Simulation summary

isotropic Eliashberg theory in r²SCAN predicts that NbRhSi (Pnma, No. 62) has a r2SCAN superconducting transition temperature from isotropic Eliashberg theory including any spin-orbit correction of 0.0 K.

isotropic Eliashberg theory in r²SCAN gives Sc2AsS (R-3m, No. 166) (spin-orbit: if heavy) a r2SCAN superconducting transition temperature from isotropic Eliashberg theory including any spin-orbit correction of 0.0 K.

isotropic Eliashberg theory in r²SCAN predicts that rock-salt scandium monosulphide (Fm-3m, No. 225) (spin-orbit: if heavy) has a r2SCAN superconducting transition temperature from isotropic Eliashberg theory including any spin-orbit correction of 8.2 K.

isotropic Eliashberg theory in r²SCAN gives La3NiGa10 (Pmmm, No. 47) a r2SCAN superconducting transition temperature from isotropic Eliashberg theory including any spin-orbit correction of 0.4 K.

Eliashberg theory (on r²SCAN's linear response, with PBEsol's spin-orbit correction) gives TaNbPo6 (Amm2, No. 38) (spin-orbit: if heavy) a r2SCAN superconducting transition temperature from isotropic Eliashberg theory including any spin-orbit correction of 1.5 K, a Tc (anisotropic Eliashberg, r2SCAN, any SOC correction included) of 1.7 K, a r2SCAN electron-phonon coupling constant λ including any spin-orbit correction of 0.59, a logarithmic average phonon frequency ω_log in r2SCAN, including any spin-orbit correction of 9.4 meV, a Sommerfeld coefficient γ (r2SCAN, SOC-corrected where applicable) of 19.48 mJ/(mol K²) and an intrinsic London penetration depth from r²SCAN, with any correction for spin-orbit coupling of 112 nm.